DFT results

| formula | space group | method | result |
|---|---|---|---|
| Mg2VO3 (magnesium vanadium oxide) | C2/m, No. 12 | HSE06 | largest atomic magnetic moment 2.19 μ_B; μ_0M_s 0.00 T; energy advantage of parallel spin alignment over the best alternative arrangement -212 meV per magnetic atom |
| CrPdAl2 | P4/mmm | r2SCAN | principal component of the electric field gradient at the chromium site -2.54 ×10²¹ V/m²; (Vxx − Vyy)/Vzz at the Cr site 0.00; magnitude of the Cr quadrupole coupling constant 9.23 MHz; highest ν_NQR(Cr) 4.61 MHz; principal component of the electric field gradient at the palladium site 4.45 ×10²¹ V/m²; (Vxx − Vyy)/Vzz at the Pd site 0.00 |
| Mn2O(PO4)2 | Pnma, No. 62 | r2SCAN+U | average volume per atom 12.0 A^3/atom |
| ScCoNiB2 (scandium cobalt nickel boride) | I-4m2, No. 119 | r2SCAN | modulus of rigidity 153 GPa; E-modulus 373 GPa; Poisson's ratio σ 0.21; mass density 6.09 g cm⁻³; modulus of hydrostatic compression 216 GPa; elastic anisotropy index Aᵁ 0.31 |